Calculated properties

Crystal & Space group & Functional & Result \\
\hline
Ti-Mo-Co compound TiMoCo & Ima2, no. 46 & EAM (force field) & conventional cell volume (12 atoms) 177.9 Å³ \\
LiSn$_{2}$Se$_{3}$ (lithium tin selenide) & Immm, no. 71 & r2SCAN+rVV10 & conventional cell volume 284.6 Å³; number of atoms in the cell 12 \\
Na$_{2}$LiScF$_{6}$ (sodium lithium scandium fluoride) & Fm$\bar{3}$m, no. 225 & PBE & conventional cell volume 514.5 Å³; number of atoms in the cell 40 \\
IGZO & R3m, no. 160 & LC-ωPBE & conventional cell volume (hexagonal axes) 240.2 Å³; number of formula units Z 3 \\
Ge$_{3}$Sn & P$\bar{4}$m2, no. 115 & PBEsol & conventional cell volume 206.1 Å³; number of atoms in the cell 8 \\
InGaPAs & Pmm2 & PET-MAD-S 1.6 (machine-learned potential) & conventional cell volume (4 atoms) 96.81 Å³; volume per atom 24.20 Å³ \\
In-Al compound InAl$_{2}$ & I4/mmm, no. 139 & PBEsol & conventional cell volume 116.1 Å³; number of formula units Z 2 \\
Ir$_{3}$O$_{7}$ (iridium oxide) & P4$_{2}$/mnm, no. 136 & r2SCAN & conventional cell volume 439.6 Å³; number of formula units Z 4 \\
WPd3 & I4/mmm & r2SCAN & conventional cell volume (8 atoms) 118.1 Å³ \\
CdGeO$_{2}$I$_{2}$ & Pmm2, no. 25 & LDA & conventional cell volume 127.1 Å³; number of atoms in the cell 6 \\
Mg6ZnSn & Amm2 & HSE06 & conventional cell volume (16 atoms) 348.6 Å³ \\
Ir$_{7}$Sn$_{4}$B$_{3}$ (iridium tin boride) & P6$_{3}$/m, no. 176 & r2SCAN & conventional cell volume (Z = 2) 423.6 Å³ \\
BaSrRu2O6 & Imm2 & PBEsol & conventional cell volume (20 atoms) 247.4 Å³ \\
rock-salt tantalum carbide & Fm$\bar{3}$m, no. 225 & optB88-vdW & conventional cell volume (Z = 4) 88.89 Å³ \\
Ag3SeO3F3 & R3 & AM05 & conventional cell volume (hexagonal axes) 421.9 Å³; number of formula units Z 3 \\
LiCu$_{3}$O$_{2}$ (lithium copper oxide) & Pccm, no. 49 & HSE06 & conventional cell volume (12 atoms) 136.1 Å³ \\